Simulation summary

Compound & Symmetry & System & Theory & Remark & Calculated E$_{gap}$ [eV] \\
\hline
MgCN2 & R-3m & - & evGW0 & - & 7.04 \\
yttrium zinc molybdenum oxide (YZn$_{2}$MoO$_{6}$) & Pca2$_{1}$ & - & r2SCAN meta-GGA & - & 0.85 \\
UO$_{2}$Br & Cmcm & uniaxial strain ε = +2.4% along [100] & DFT-LDA & doubtful & 0.00 \\
indium cobalt bismuth antimonide (In$_{4}$Co$_{4}$BiSb$_{3}$) & P$\bar{4}$3m & uniaxial strain ε = +2% along [110] & HSE06 hybrid DFT & - & 0.00 \\
Lu$_{0.875}$Sc$_{0.125}$VO$_{4}$ & I4$_{1}$/amd & random substitutional alloy & HSE06 hybrid DFT & - & 4.43 \\
cadmium nickel protactinium oxide (Cd$_{2}$NiPaO$_{6}$) & C2/m & - & HSE06 hybrid DFT & - & 2.12 \\
ordered AgBS$_{1.5}$Se$_{0.5}$ & C2 & C2 site ordering, fraction of unlike pairs = 46% & HSE06 hybrid DFT & doubtful: a label or description may not fit the structure that was computed & 2.77 \\
ordered Ge$_{0.625}$Si$_{0.375}$ & Cm & +1% equibiaxial strain in (010) & DFT (PBEsol) & - & 0.35 \\